DFT results

| crystal | symmetry | system | theory | migration barrier for interstitial H in all three directions, by a learned potential [eV] |
|---|---|---|---|---|
| FeTiTaO6 | P42nm, No. 102 | ion: H, by: interstitial, directions: 3 | a learned potential (on structures that it relaxed and DFT didn't) | 1.071 |